- Zr2Se2S (001) surface (space group Fddd): DFT (r2SCAN) work function 4.3 eV
- MnCo2 (space group Cmcm), (010) surface, 6.3 Å film: PBEsol+SOC work function 5.2 eV
- W2OsB2 (space group Pnnm), (110) surface: DFT (r2SCAN) work function 4.8 eV
- NiTa2Ge (100) surface (space group P2_1/m), NSP calculation: DFT (r2SCAN) work function 4.6 eV
- MnBaGe (001) surface (space group P4/nmm), top layer Ba, then Ge: DFT (r2SCAN) work function 1.8 eV
- Sn2Pd (203) surface (space group P4/mbm): DFT (r2SCAN) work function 4.4 eV
- Mo3W (011) surface (space group Immm), top layer Mo, then W: DFT (r2SCAN) work function 3.8 eV
- PtY3 (021) surface (space group Pnma): DFT (r2SCAN) work function 3.2 eV
- OsIr3 (space group Pm-3m), (211) surface: DFT (r2SCAN) work function 5.2 eV
- Co3Si5 (space group I4/m), (132) surface: DFT (r2SCAN) work function 5.0 eV
- HfTe (space group P-6m2), (11-20) surface, 5.5 Å film: HSEsol work function 3.7 eV
- Co2Zr2Sc3 (100) surface (space group C2/m), top layer a half layer of Sc, then Sc and Zr: DFT (r2SCAN) work function 3.4 eV
- W7Ti (10-17) surface (space group R-3m): r²SCAN+rVV10 work function 4.1 eV
- CuAsO3 (2-1-19) surface (space group R-3), top layer CuAsO2 (out of Cu2As2O5), then O: DFT (r2SCAN) work function 5.7 eV
- Al8Fe4Hf (101) surface (space group I4/mmm), top layer Al, then Al and Fe2Al2: DFT (r2SCAN) work function 4.2 eV
- cubic NbBaO3 (100) surface: DFT (r2SCAN) work function 1.8 eV
- In4Ir4Sr3 (100) surface (space group I-43m), top layer 2 In, then 2 Ir: DFT (r2SCAN) work function 4.1 eV
- Sn3GaPt2Ca2 (010) surface (space group Cm), slab thickness = 10.9 Å: optPBE-vdW work function 4.0 eV
- Sc4Te3Se (space group Cmmm), (201) surface: DFT (r2SCAN) work function 3.0 eV
- HfTi2O (space group Cmmm), (100) surface, 6.9 Å film: DFT (r2SCAN) work function 4.0 eV
- Mo3Ti4, film with its surfaces parallel to the (10-11) planes, roughly 11 Å in thickness, a {433} face of the cubic parent, outermost titanium substituted with niobium: hybrid DFT (HSE06) work function 3.3 eV
- Mn10Zn2C5 (space group C2/m), (203) surface: DFT (r2SCAN) work function 4.3 eV
- Ti6AuSb (space group Pm-3), (111) surface: DFT (r2SCAN) work function 3.6 eV
- Al4GaIr (010) surface (space group I4_1/amd), slab thickness = 8.4 Å: OFR2 work function 4.5 eV